Computed values

formula & symmetry & system & method & remark & result \\
\hline
Ag8 Ba2 Cd6 Pd3 & R$\bar{3}$m, rhombohedral & - & r2SCAN & - & total magnetic moment per atom 0.00 Bohr magnetons per atom \\
monoclinic ZrO$_2$ & - & (Si$_{\mathrm{Zr}}$ + Sc$_{\mathrm{Zr}}$) complex & HSE06 & the host may rearrange around Sc_Zr–Si_Zr(+1); the host may rearrange around Sc_Zr–Si_Zr(+2) & (+/2+) thermodynamic transition level above the valence band edge 0.37 eV; (+/2+) thermodynamic transition level below the conduction band edge 4.84 eV \\
Se2 Tb1 Tl1 & R$\bar{3}$m, rhombohedral & temp. 600 K & r2SCAN+rVV10 & - & force from third-order IFCs as % of that from second-order IFCs at classical thermal displacements 30; four-phonon percentage of the total scattering rate of heat-carrying phonons 29; off-diagonal contribution to lattice thermal conductivity in percent 14 \\
K2 O6 P2 Sr1 & C2/m, monoclinic & - & r2SCAN & - & average electron effective mass 0.77 m₀ \\
ordered Cs$_{0.5}$Rb$_{0.5}$FeSe$_2$ & C2, monoclinic & - & r2SCAN+rVV10 & - & average electron effective mass 4.70 m₀ \\
Ge1 O5 Sr1 V1 & C2/c, monoclinic & - & r2SCAN+U shifted to the HSE06 gap & - & theoretical energy difference ΔE (absorption onset minus band gap) 0.31 eV; E$_{onset}$ (direct absorption, α = 10/μm) 4.03 eV; direct-transition absorption coefficient α(589 nm) 0.00 per μm; theoretical maximum power conversion efficiency of a 0.5 μm thick solar cell from direct absorption 8.0 % \\
Ag7 Ca2 & Cmcm, orthorhombic & - & r2SCAN & - & principal EFG component V$_{zz}$ at the Ca site 1.28 ×10²¹ V/m²; EFG asymmetry parameter η at the Ca site 0.40; modulus of the calcium nuclear quadrupole coupling e²Qq/h 1.26 MHz; max. NQR freq. (Ca) 0.266 MHz \\
Ba3CaMg8 & R3m & - & r2SCAN & - & shear modulus μ 13.6 GPa; elastic modulus (E) 34.5 GPa; Poisson's ratio 0.26; theoretical density 2.74 g/cm3; bulk modulus of elasticity 24.4 GPa; universal elastic anisotropy (A$_U$) 0.07 \\